{"compound": "Sc2PdAgGa4", "space_group": "Amm2", "method": "r2SCAN", "field gradient Vzz (Pd) [×10²¹ V/m²]": 3.56, "field gradient's asymmetry (Pd)": 0.69, "quadrupole coupling size (Pd) [MHz]": 56.8, "highest NQR line (Pd) [MHz]": 15.8, "field gradient Vzz (Ag) [×10²¹ V/m²]": 3.47, "field gradient's asymmetry (Ag)": 0.26}
{"compound": "Sc3Rh", "space_group": "Pnma", "method": "r2SCAN", "formation energy [eV/atom]": -0.58}
{"compound": "KNbO2", "space_group": "P63/mmc", "method": "DD-r²SCANH with spin-orbit coupling", "theoretical band gap [eV]": 1.99}
{"compound": "C20H14O4", "space_group": "P-1", "method": "r²SCAN+rVV10", "volume [Å³/atom]": 9.1}
{"compound": "Sr6NiIr", "space_group": "C2/m", "method": "r²SCAN+rVV10", "resistivity times mean free path along worst axis [×10⁻¹⁶ Ω m²]": 58.5, "spin polarisation of current [%]": 1}
{"compound": "Fe8Al", "space_group": "I4/mmm", "method": "r²SCAN+DMFT at 600 K with a fixed double counting, paramagnetic", "paramagnet's gap by DMFT [eV]": 0.0, "largest instantaneous local moment along one axis by DMFT [μB]": 2.41, "paramagnet's largest lasting local moment along one axis by DMFT [μB]": 1.92}
{"compound": "GaAl2B2N5", "space_group": "Imm2", "method": "PBEsol", "formation energy [eV/atom]": -1.00}
{"compound": "CsRaNbS4", "space_group": "P21/m", "method": "r²SCAN+rVV10", "energy above hull [meV/atom]": 0.0, "cohesive energy [eV/atom]": 4.75, "density [g/cm³]": 4.25, "formation energy with spin-orbit coupling [eV/atom]": -1.676}
{"compound": "CsAg2Zn2AsTe2", "space_group": "P-4m2", "method": "r²SCAN+rVV10", "density [g/cm³]": 6.32, "energy above competing phases [meV/atom]": 123, "cohesive energy [eV/atom]": 2.72}
{"compound": "C17H12N2O3", "space_group": "Cc", "method": "r²SCAN+rVV10 shifted to the HSE06 gap", "refractive index at 589 nm (at 34° from c)": 1.63, "refractive index at 589 nm (along b)": 2.01, "refractive index at 589 nm (at 18° from a)": 2.38}
{"compound": "CsCl-type ScRu", "method": "r2SCAN", "shear modulus [GPa]": 57.2, "Young's modulus [GPa]": 153, "Poisson ratio": 0.33, "density [g/cm³]": 7.45, "hydrostatic bulk modulus [GPa]": 152, "universal anisotropy index": 0.59, "measured": "Young's modulus = 155 GPa (B2), density = 7.4 g/cm³ (B2)"}
{"compound": "skutterudite IrSb3", "method": "r2SCAN", "longitudinal speed of sound [km/s]": 4.68, "transverse speed of sound [km/s]": 2.75, "Debye temperature [K]": 308, "measured": "longitudinal speed of sound = 4675 m/s (skutterudite, 298 K, ultrasonic), transverse speed of sound = 2.717 km/s (skutterudite, 298 K, ultrasonic), Debye temperature = 303 K (skutterudite)"}
{"compound": "MgAu5As", "space_group": "P4/mmm", "method": "r2SCAN", "colour CIELAB (L*)": 87, "colour CIELAB (a*)": 1, "colour CIELAB (b*)": 8, "colour CIELAB (C*)": 8}
{"compound": "Au4S4I3Br", "space_group": "P1", "method": "HSE06+D3(BJ)", "bulk modulus [GPa]": 29}
{"compound": "MgZn4Se2Te3", "space_group": "I-4m2", "method": "HSE06", "theoretical band gap [eV]": 2.09}
{"compound": "CoTiO3", "space_group": "R-3", "system": "T = 300 K", "method": "r²SCAN+U", "frequency below which heat is carried (50%) [cm-1]": 78, "frequency below which heat is carried (90%) [cm-1]": 212}
{"compound": "Cs2PbBr4", "space_group": "C2/m", "method": "PET-OMAD-S (machine-learned potential)", "bulk modulus [GPa]": 16}
{"compound": "Sc3MoN4", "space_group": "P2/c", "system": "(110) surface, 7.9 Å film", "method": "PBEsol", "surface ionization energy [eV]": 2.59}
{"compound": "ZnS", "space_group": "P3m1", "method": "r2SCAN", "compliances at 0 K (S11 + S12) [1/TPa]": 6.25, "compliances at 0 K (S13) [1/TPa]": -1.89, "compliances at 0 K (S33) [1/TPa]": 8.04}
{"compound": "Cr4MnAl2", "space_group": "I4/mmm", "method": "r2SCAN", "largest atomic moment [μB]": 3.39, "magnetisation [T]": 0.00, "size of the spin polarisation at Fermi level [%]": 0.00}
{"compound": "Ta10Ge6B", "space_group": "P-31m", "method": "r2SCAN", "plasma frequency [eV]": 3.15, "rms Fermi velocity [×10⁵ m/s]": 3.92, "resistivity times mean free path [×10⁻¹⁶ Ω m²]": 21.0, "lowest plasma frequency [eV]": 3.03, "highest plasma frequency [eV]": 3.20, "resistivity times mean free path along best axis [×10⁻¹⁶ Ω m²]": 20.3}
{"compound": "Ba2AuGe3", "space_group": "Fmmm", "method": "r2SCAN", "mean interband ε2 from 800 to 2500 nm": 21}
{"compound": "α-N", "space_group": "Pa-3", "system": "P = 3 GPa", "method": "HSE06+D3", "remark": "doubtful: the result may have an error that comes from the set-up or the analysis", "lowest optical phonon at the zone centre (negative if imaginary) [cm⁻¹]": 23.57}
{"compound": "Ag3SbCl2F6", "space_group": "C2/m", "system": "121Sb Mössbauer resonance", "method": "r2SCAN", "isomer shift against InSb (Sb) [mm/s]": 9.62, "quadrupole coupling (Sb) [mm/s]": -0.91, "field gradient Vzz (Sb) [×10²¹ V/m²]": 2.08, "field gradient's asymmetry (Sb)": 0.24}